Computed values

formula  symmetry  theory  remark  result
SrMg2BiSb  P3m1  r2SCAN and r2SCAN+rVV10  signs depend on the cell's orientation  Pockels coefficient r33 0.89 pm/V; Pockels coefficient r13 -0.24 pm/V; Pockels coefficient r22 0.18 pm/V; Pockels coefficient r51 0.08 pm/V
Mg2CdZnSe4  I-42m  r2SCAN and r2SCAN+rVV10  signs depend on the cell's orientation  Pockels coefficient r63 1.83 pm/V; Pockels coefficient r41 1.67 pm/V
CdC7H2O6·3H2O  P1  r2SCAN  signs depend on the cell's orientation  Pockels coefficient r12 -0.29 pm/V; Pockels coefficient r51 -0.15 pm/V; Pockels coefficient r63 0.14 pm/V; Pockels coefficient r52 0.06 pm/V; Pockels coefficient r42 -0.06 pm/V; Pockels coefficient r31 0.03 pm/V
InAlSnF6  Cm  r2SCAN and r2SCAN+rVV10  signs depend on the cell's orientation  Pockels coefficient r62 -6.04 pm/V; Pockels coefficient r13 5.01 pm/V; Pockels coefficient r11 -4.54 pm/V; Pockels coefficient r42 -3.83 pm/V; Pockels coefficient r23 -2.12 pm/V; Pockels coefficient r33 2.04 pm/V